Computed values

compound & space group & functional & ΔH$_f$ [eV per atom] \\
\hline
LiSn$_4$Se$_5$ & I4/m, No. 87 & r²SCAN+rVV10 & -0.59 \\
BaCaZr2O6 & Amm2 & SCAN & -3.61 \\
antiperovskite Nd$_3$InN & - & r2SCAN meta-GGA & -1.04 \\
Mn3Ni24AlGe4 & Pm-3m & r2SCAN meta-GGA & -0.23 \\
TlHf3S6 & P-3m1 & r²SCAN+rVV10 & -1.63 \\
CsPdSe & C2/m, No. 12 & r²SCAN+rVV10 & -0.84 \\
Y$_2$Rh$_5$CuSi$_2$ & P4/mbm, No. 127 & r2SCAN meta-GGA & -0.85 \\
Au2Bi & Fd-3m & r²SCAN+rVV10 & 0.01 \\
CoSnO$_4$ & P2/m, No. 10 & r²SCAN+U+rVV10 & -1.39 \\
Zr$_4$TaWTc$_4$C$_5$ & Pmmn, No. 59 & r2SCAN meta-GGA & -0.60 \\
Ti$_4$Ir$_2$Pt$_3$ & C2/m, No. 12 & r2SCAN meta-GGA & -0.92 \\
LuAg$_2$ & I4/mmm, No. 139 & AM05 & -0.33 \\
HfNb2WP4 & Pmm2 & HSE06 hybrid DFT & -1.02 \\
La$_3$Pt$_2$Ge$_4$ & C2/m, No. 12 & r2SCAN meta-GGA & -1.11 \\
Sr$_2$IrPd$_3$As$_4$ & P$\bar{4}$m2, No. 115 & r2SCAN meta-GGA & -0.75 \\
Sc$_2$TeSe$_3$ & P$\bar{4}$m2, No. 115 & DFT-LDA & -1.25 \\